DFT-HSE06 gives monoclinic AlPO4 (No. 4) (-2.4% biaxial strain in the (001) plane) (remark: without LO-TO splitting) a highest phonon wavenumber at q = 0 (without LO–TO splitting) of 1281 1/cm.

DFT-r2SCAN gives RbK3Na4S4 (I4mm) (+3.6% shear strain between [100] and [001]) (remark: without LO-TO splitting) a highest phonon wavenumber at q = 0 (without LO–TO splitting) of 244 1/cm.

PET-MAD-S 1.6 (machine-learned potential) gives trigonal SiGe4C (No. 156) (+0.75% uniaxial strain along [1-100]) (remark: without LO-TO splitting) a highest phonon wavenumber at q = 0 (without LO–TO splitting) of 639 1/cm.

DFT (LDA) gives CuZnBi (F-43m) (on the lattice of CuSnBi) (remark: without LO-TO splitting) a highest phonon wavenumber at q = 0 (without LO–TO splitting) of 99 1/cm.

DFT-r2SCAN predicts that monoclinic AuRu2O3F6 (No. 8) (remark: has imaginary modes; without LO-TO splitting) has a highest phonon wavenumber at q = 0 (without LO–TO splitting) of 824 1/cm.

PET-OMAD-S (machine-learned potential) predicts that PdCu4As (F-43m) (remark: without LO-TO splitting) has a highest phonon wavenumber at q = 0 (without LO–TO splitting) of 358 1/cm.

r2SCAN+rVV10 predicts that orthorhombic BaCa2MgSe4 (No. 63) (remark: has imaginary modes; without LO-TO splitting) has a highest phonon wavenumber at q = 0 (without LO–TO splitting) of 332 1/cm.

SevenNet-0+D3(BJ) (machine-learned potential) gives tetragonal K2CdGeSe4 (No. 82) (remark: without LO-TO splitting) a highest phonon wavenumber at q = 0 (without LO–TO splitting) of 259 1/cm.

DFT-r2SCAN predicts that monoclinic Ca2LaTaO6 (No. 12) (remark: has imaginary modes; without LO-TO splitting) has a highest phonon wavenumber at q = 0 (without LO–TO splitting) of 774 1/cm.

DFT-PBEsol predicts that tetragonal Co2NiSn (No. 123) (on the lattice of Pd2NiSn) (remark: without LO-TO splitting) has a highest phonon wavenumber at q = 0 (without LO–TO splitting) of 182 1/cm.

DFT-r2SCAN predicts that cubic VMnFeSn (No. 216) (on the lattice of TaMnFeSn) (remark: doubtful: the cells may be in different spin or electronic states, so their differences needn't come from the stated change; without LO-TO splitting) has a highest phonon wavenumber at q = 0 (without LO–TO splitting) of 246 1/cm.

DFT-r2SCAN predicts that antiperovskite La3InO (Pm-3m) (remark: without LO-TO splitting) has a highest phonon wavenumber at q = 0 (without LO–TO splitting) of 333 1/cm.